DFT (r2SCAN) run on Ba4SrCa2 (space group R-3m) finished: magnitude of C_Q(Ca) = 0.877 MHz, max. NQR freq. (Ca) = 0.188 MHz
DFT (r2SCAN) run on ordered Hf0.5Ti0.5 (space group Cmcm) finished: magnitude of C_Q(Ti) = 4.01 MHz, max. NQR freq. (Ti) = 0.853 MHz
r2SCAN+rVV10 run on KCeHgCl6 (space group P-31c) finished: magnitude of C_Q(Cl) = 13.7 MHz, max. NQR freq. (Cl) = 7.35 MHz
r2SCAN+U+rVV10 run on TlCdVBr6 (space group C2) finished: magnitude of C_Q(V) = 7.93 MHz, max. NQR freq. (V) = 1.56 MHz
DFT (r2SCAN) run on YAg4Al2 (space group I4/mmm) finished: magnitude of C_Q(Al) = 1.90 MHz, max. NQR freq. (Al) = 0.569 MHz
r2SCAN+rVV10 run on ordered La3SbTe1.5S0.5 (space group C2/m) finished: magnitude of C_Q(S) = 2.26 MHz, max. NQR freq. (S) = 1.13 MHz
DFT (r2SCAN) run on LiEuLuS3 (space group C2/m) finished: magnitude of C_Q(Eu) = 132 MHz, max. NQR freq. (Eu) = 39.6 MHz, principal EFG component V_zz at the Lu site = -1.47 ×10²¹ V/m², EFG asymmetry parameter η at the Lu site = 0.24, magnitude of C_Q(Lu) = 124 MHz, max. NQR freq. (Lu) = 26.4 MHz
DFT (r2SCAN) run on Y2FeGaC (space group P4/mmm) finished: magnitude of C_Q(Ga) = 3.26 MHz, max. NQR freq. (Ga) = 1.71 MHz, principal EFG component V_zz at the C site = -1.90 ×10²¹ V/m², EFG asymmetry parameter η at the C site = 0.02